Calculated properties

[r2SCAN+rVV10] ZnICl (Cmmm): Bader partial charge averaged over Zn sites = 0.98 e, Bader partial charge averaged over I sites = -0.37 e, Bader partial charge averaged over Cl sites = -0.61 e
[r2SCAN+U+rVV10] RbTlWCl₆ (P3̄1c): Bader partial charge averaged over Rb sites = 0.88 e, Bader partial charge averaged over Tl sites = 0.79 e, Bader partial charge averaged over W sites = 2.15 e, Bader partial charge averaged over Cl sites = -0.64 e